{"formula": "MoSi2-type FeAl2", "xc": "r²SCAN", "C_abs/V of a small sphere in water (400–700 nm) [μm²/μm³]": 6.7, "C_abs/V of a small sphere in water (700–1350 nm) [μm²/μm³]": 1.5}
{"formula": "Sc2Ti2SbAs", "sg": "I4mm, tetragonal", "case": "(101) facet, Sb termination above Ti", "xc": "r²SCAN", "workfunction [eV]": 4.42}
{"formula": "Rb6Si10O23", "sg": "Amm2, orthorhombic", "xc": "r²SCAN", "maximum Pockels coefficient r_max [pm/V]": 1.65, "largest EO figure of merit n³r [pm/V]": 6.03, "highest n³r normalized by the relative permittivity in the field direction [pm/V]": 0.95}
{"formula": "Ba4TiRu3O12", "sg": "R-3m, rhombohedral", "case": "(01-12) facet, BaO2 termination above O, from the bulk band edges", "xc": "r²SCAN", "valence band maximum below the vacuum level [eV]": 3.89}
{"formula": "Y2ScZrO", "sg": "P4/mmm, tetragonal", "xc": "r²SCAN", "atomic volume [Å^3/atom]": 21.6}
{"formula": "CsVP2S7", "sg": "C2, monoclinic", "xc": "r²SCAN", "c_V(298 K) [J g⁻¹ K⁻¹]": 0.500}
{"formula": "NiAuAl4", "sg": "P3m1, trigonal", "xc": "DFT-LDA", "remark": "doubtful: it includes the strain energy of another functional's geometry", "ΔH_f [eV atom⁻¹]": -0.23}
{"formula": "RbRa2IrO6", "sg": "P2_1/c, monoclinic", "xc": "HSE", "theoretical E_g (direct) [eV]": 1.15}